Calculated properties

r2SCAN meta-GGA gives wolframite InNbO4 a percent change in lattice parameter a per 1% change in volume of 0.25, a per cent change in b-axis length for a unit-cell volume change of 1 per cent of 0.43 and an axial strain ε_c (%) at a volume strain of 1% of 0.32.
r2SCAN meta-GGA gives Pt2Si3 (platinum silicide) (P63/mmc, hexagonal) a percent change in lattice parameter a per 1% change in volume of 0.36 and an axial strain ε_c (%) at a volume strain of 1% of 0.27.
r2SCAN meta-GGA predicts that Sc5Sb3S (P63/mcm) has a percent change in lattice parameter a per 1% change in volume of 0.27 and an axial strain ε_c (%) at a volume strain of 1% of 0.46.
r2SCAN meta-GGA predicts that WO3 (tungsten oxide) (Pnma, orthorhombic) has a percent change in lattice parameter a per 1% change in volume of 0.23, a per cent change in b-axis length for a unit-cell volume change of 1 per cent of 0.30 and an axial strain ε_c (%) at a volume strain of 1% of 0.48.
r2SCAN meta-GGA gives FeCr2Se4 (iron chromium selenide) (C2/m, monoclinic) a percent change in lattice parameter a per 1% change in volume of 0.32, a per cent change in b-axis length for a unit-cell volume change of 1 per cent of 0.29 and an axial strain ε_c (%) at a volume strain of 1% of 0.31.
r2SCAN meta-GGA gives CaTi2O5 (calcium titanium oxide) (Pbam, orthorhombic) a percent change in lattice parameter a per 1% change in volume of 0.58, a per cent change in b-axis length for a unit-cell volume change of 1 per cent of 0.20 and an axial strain ε_c (%) at a volume strain of 1% of 0.23.
r2SCAN+U gives CaNiP2O7 (P-1) a percent change in lattice parameter a per 1% change in volume of 0.17, a per cent change in b-axis length for a unit-cell volume change of 1 per cent of 0.19 and an axial strain ε_c (%) at a volume strain of 1% of 0.68.
r2SCAN+U gives β-BiFeO3 (Pnma) a percent change in lattice parameter a per 1% change in volume of 0.35, a per cent change in b-axis length for a unit-cell volume change of 1 per cent of 0.34 and an axial strain ε_c (%) at a volume strain of 1% of 0.31.
r2SCAN+rVV10 predicts that anti-Ruddlesden–Popper Ba4As2O (I4/mmm, tetragonal) has a percent change in lattice parameter a per 1% change in volume of 0.32 and an axial strain ε_c (%) at a volume strain of 1% of 0.36.
r2SCAN meta-GGA gives YAl3C3 (P63/mmc) a percent change in lattice parameter a per 1% change in volume of 0.32 and an axial strain ε_c (%) at a volume strain of 1% of 0.36.
r2SCAN meta-GGA predicts that alpha-Sr2V2O7 (P-1) has a percent change in lattice parameter a per 1% change in volume of 0.36, a per cent change in b-axis length for a unit-cell volume change of 1 per cent of 0.39 and an axial strain ε_c (%) at a volume strain of 1% of 0.20.
r2SCAN meta-GGA gives V3GeN (Cmcm) a percent change in lattice parameter a per 1% change in volume of 0.28, a per cent change in b-axis length for a unit-cell volume change of 1 per cent of 0.55 and an axial strain ε_c (%) at a volume strain of 1% of 0.17.
r2SCAN meta-GGA gives orthorhombic Cr2B a percent change in lattice parameter a per 1% change in volume of 0.37, a per cent change in b-axis length for a unit-cell volume change of 1 per cent of 0.30 and an axial strain ε_c (%) at a volume strain of 1% of 0.33.
r2SCAN meta-GGA gives α-BaZn2As2 (Pnma, orthorhombic) a percent change in lattice parameter a per 1% change in volume of 0.43, a per cent change in b-axis length for a unit-cell volume change of 1 per cent of 0.31 and an axial strain ε_c (%) at a volume strain of 1% of 0.26.
r2SCAN meta-GGA predicts that V3GaC (Cmcm) has a percent change in lattice parameter a per 1% change in volume of 0.26, a per cent change in b-axis length for a unit-cell volume change of 1 per cent of 0.49 and an axial strain ε_c (%) at a volume strain of 1% of 0.24.
r2SCAN meta-GGA gives CsY(BH4)4 (I41/a) a percent change in lattice parameter a per 1% change in volume of 0.34 and an axial strain ε_c (%) at a volume strain of 1% of 0.32.